At the r²SCAN level, SrNb5O8 [P4/m] (remark: metallic, and in good metals electrons carry most of the heat) shows a bulk-to-shear modulus ratio of 2.25, a longitudinal sound velocity of 6.85 km/s, a transverse speed of sound of 3.62 km/s, a mean acoustic wave velocity of 4.04 km/s, a Debye temperature TD of 517 K and a κL,min of 1.4 W/(m·K).

At the r2SCAN+rVV10 level, rhombohedral magnesium telluride [R-3m, No. 166] shows a bulk-to-shear modulus ratio of 2.28, a longitudinal sound velocity of 2.89 km/s, a transverse speed of sound of 1.52 km/s, a mean acoustic wave velocity of 1.70 km/s, a Debye temperature TD of 157 K and a κL,min of 0.32 W/(m·K).